Computed values

DFT-r2SCAN predicts that spinel tin nitride in No. 227 (at T = 600 K) has a phonon frequency below which 50% of the heat is carried of 68 cm^-1 and a phonon frequency below which 90% of the heat is carried of 177 cm^-1.
DFT-HSE06 predicts that CsZnTiOF5 in No. 74 has a net magnetic moment μ of 0.00 Bohr magnetons per atom.
DFT-r2SCAN gives Sc4CoGe8 (scandium cobalt germanide) in No. 25 a mean imaginary dielectric constant ε₂ due to interband transitions at wavelengths of 800 to 2500 nm of 41.
DFT-r2SCAN predicts that a neutral Ga vacancy defect in La2Au3Ga4Sn intermetallic in No. 115 (2g (0, 0.5, 0.85), gallium-rich growth) has a formation energy E_f of 0.75 eV.
DFT-r2SCAN gives Ag3Bi3GeS8 in No. 166 a silver 4d occupation number per atom of 9.8, an occupied Ag 4d band center relative to the valence band maximum of -3.46 eV, a bismuth 6s occupation number per atom of 2.0, an occupied Bi 6s band center relative to the valence band maximum of -10.56 eV, a bismuth 6p occupation number per atom of 2.2 and a germanium 4s occupation number per atom of 1.3.
DFT-r2SCAN gives Ba2Al2Si3 (barium aluminum silicide) in No. 12 an abs. cross section per particle volume (small sphere in water, 400–700 nm) of 11 μm²/μm³ and an abs. cross section per particle volume (small sphere in water, 700–1350 nm) of 4.0 μm²/μm³.
OFR2 predicts that BaLa2Se3 (barium lanthanum selenide) in No. 164 has an E_f of -2.17 eV atom⁻¹.
PET-MAD-S 1.6 (machine-learned potential) predicts that a N-for-C substitution in Sn2Ge3C in No. 156 (1 out of 4) has an energy of substitution of -0.68 eV.